Calculated properties

crystal	symmetry	method	volume of the conventional unit cell [Å³]	number of formula units Z	volume per atom [Å³]
LaPTe	Pnma, orthorhombic	r²SCAN+rVV10	673.0	8	28.04
Ag4Hg4V3O12(PO4)	C2, monoclinic	r2SCAN meta-GGA	798.0	2	14.25